First-principles data

Calculations on Pt9Ga2Sb (#123) with r²SCAN yield an interband ε2 (3 eV) of 23 and an interband ε2 (5 eV) of 8.8. Calculations on Y6GeAs5 (#12) with r²SCAN yield an interband ε2 (3 eV) of 7.8 and an interband ε2 (5 eV) of 9.2. Calculations on Zr5Sb3O (#193) with r²SCAN yield an interband ε2 (3 eV) of 12 and an interband ε2 (5 eV) of 11. With r²SCAN, we obtain for CaYZnAl (#99) an interband ε2 (3 eV) of 13 and an interband ε2 (5 eV) of 4.1. Calculations on Ba3Au3P2 (#63) with r²SCAN+rVV10 yield an interband ε2 (3 eV) of 8.5 and an interband ε2 (5 eV) of 5.6. With r²SCAN, we obtain for CaPdAg (#74) an interband ε2 (3 eV) of 8.0 and an interband ε2 (5 eV) of 4.0. Calculations on NbRu3 (#139) with r²SCAN yield an interband ε2 (3 eV) of 24 and an interband ε2 (5 eV) of 9.6. With r²SCAN, we obtain for pyrite-type PdN2 an interband ε2 (3 eV) of 18 and an interband ε2 (5 eV) of 2.3. Calculations on Pd5Bi4 (I4/m) with r²SCAN yield an interband ε2 (0.5 eV) of 106, an interband ε2 (0.75 eV) of 64, an interband ε2 (1 eV) of 48, an interband ε2 (1.25 eV) of 42, an interband ε2 (1.5 eV) of 27 and an interband ε2 (2 eV) of 18. With r²SCAN, we obtain for La3Mg7Al4 (#12) an interband ε2 (3 eV) of 9.5 and an interband ε2 (5 eV) of 4.8. Calculations on Nb5Ru6Pd (#71) with r²SCAN yield an interband ε2 (3 eV) of 34 and an interband ε2 (5 eV) of 14. With r²SCAN, we obtain for CaRhGe2 (#71) an interband ε2 (3 eV) of 9.3 and an interband ε2 (5 eV) of 7.9. Calculations on Ca2PtCu (#11) with r²SCAN yield an interband ε2 (3 eV) of 7.6 and an interband ε2 (5 eV) of 4.8. Calculations on BaCuAuSn2 (I-4m2) with r²SCAN yield an interband ε2 (0.5 eV) of 34, an interband ε2 (0.75 eV) of 17, an interband ε2 (1 eV) of 12, an interband ε2 (1.25 eV) of 9.4, an interband ε2 (1.5 eV) of 11 and an interband ε2 (2 eV) of 15. With r²SCAN, we obtain for Hf2V3Ni (#166) an interband ε2 (0.5 eV) of 89, an interband ε2 (0.75 eV) of 73, an interband ε2 (1 eV) of 49, an interband ε2 (1.25 eV) of 46, an interband ε2 (1.5 eV) of 37 and an interband ε2 (2 eV) of 26. With r²SCAN, we obtain for Mg3NiAl3Ge2 (P-62m) an interband ε2 (0.5 eV) of 14, an interband ε2 (0.75 eV) of 22, an interband ε2 (1 eV) of 13, an interband ε2 (1.25 eV) of 13, an interband ε2 (1.5 eV) of 31 and an interband ε2 (2 eV) of 37. Calculations on Zr5C4N (#166) with r²SCAN yield an interband ε2 (3 eV) of 10 and an interband ε2 (5 eV) of 10. Calculations on La2ScMg6 (#191) with r²SCAN yield an interband ε2 (3 eV) of 6.9 and an interband ε2 (5 eV) of 5.0. Calculations on SrP5 (#62) with r²SCAN yield an interband ε2 (3 eV) of 8.9 and an interband ε2 (5 eV) of 12. Calculations on Mg4Au5Sb (#123) with r²SCAN yield an interband ε2 (0.5 eV) of 129, an interband ε2 (0.75 eV) of 99, an interband ε2 (1 eV) of 70, an interband ε2 (1.25 eV) of 39, an interband ε2 (1.5 eV) of 32 and an interband ε2 (2 eV) of 17. With r²SCAN, we obtain for Pd3As2 (#72) an interband ε2 (0.5 eV) of 67, an interband ε2 (0.75 eV) of 54, an interband ε2 (1 eV) of 41, an interband ε2 (1.25 eV) of 34, an interband ε2 (1.5 eV) of 27 and an interband ε2 (2 eV) of 22. Calculations on Ba5SiAt4 (#87) with r²SCAN+rVV10 yield an interband ε2 (0.5 eV) of 6.2, an interband ε2 (0.75 eV) of 2.1, an interband ε2 (1 eV) of 1.8, an interband ε2 (1.25 eV) of 4.6, an interband ε2 (1.5 eV) of 5.7 and an interband ε2 (2 eV) of 4.3. With r²SCAN, we obtain for Ca4Ga3Sn (#25) an interband ε2 (3 eV) of 10 and an interband ε2 (5 eV) of 6.2. Calculations on ScZr (C2/m) with r²SCAN yield an interband ε2 (3 eV) of 14 and an interband ε2 (5 eV) of 6.5. With r²SCAN+rVV10, we obtain for La8Sn3Te4S (#166) an interband ε2 (0.5 eV) of 3.5, an interband ε2 (0.75 eV) of 4.4, an interband ε2 (1 eV) of 8.5, an interband ε2 (1.25 eV) of 9.6, an interband ε2 (1.5 eV) of 9.6 and an interband ε2 (2 eV) of 9.0. Calculations on ZrNiRhIr (#47) with r²SCAN yield an interband ε2 (0.5 eV) of 33, an interband ε2 (0.75 eV) of 41, an interband ε2 (1 eV) of 40, an interband ε2 (1.25 eV) of 34, an interband ε2 (1.5 eV) of 24 and an interband ε2 (2 eV) of 22. With r²SCAN, we obtain for WCr2B4 (#71) an interband ε2 (3 eV) of 15 and an interband ε2 (5 eV) of 9.9. With r²SCAN, we obtain for Tc2Ru5Ir (#38) an interband ε2 (3 eV) of 37 and an interband ε2 (5 eV) of 9.9. With r²SCAN, we obtain for Ba2Pd2Ag15 (#166) an interband ε2 (3 eV) of 5.6 and an interband ε2 (5 eV) of 4.2. With r²SCAN, we obtain for Hf2NiPt (#38) an interband ε2 (3 eV) of 12 and an interband ε2 (5 eV) of 10. Calculations on BaPtSi (P21/c) with r²SCAN yield an interband ε2 (0.5 eV) of 33, an interband ε2 (0.75 eV) of 26, an interband ε2 (1 eV) of 24, an interband ε2 (1.25 eV) of 21, an interband ε2 (1.5 eV) of 19 and an interband ε2 (2 eV) of 11. With r²SCAN, we obtain for HoRh6Ge4 (#187) an interband ε2 (3 eV) of 14 and an interband ε2 (5 eV) of 9.9.